Calculated properties

NiTe (nickel(II) telluride), atomically thin sheet, bilayer, one layer rotated by 180°, Te over deeper-lying Te | r2SCAN+D3(BJ) | lattice parameter a 3.791 Å | average nearest-neighbor distance 2.467 Å | vertical distance between the top and bottom atoms 10.03 Å | interlayer separation d (center to center) 6.487 Å
cubic π-tin(II) sulfide | r2SCAN+rVV10 | K/μ 1.57 | longitudinal sound velocity 3.16 km/s | transverse sound velocity 1.85 km/s | average acoustic velocity 2.06 km/s | Θ_D 209 K | minimum lattice thermal conductivity 0.45 W/m-K [measured: SnS (Pnma): longitudinal speed of sound 3715 m/s (ultrasonic pulse echo), transverse speed of sound 1701 m/s (ultrasonic pulse echo); SnS (orthorhombic, Pnma): Debye temperature 270 K (80 K)]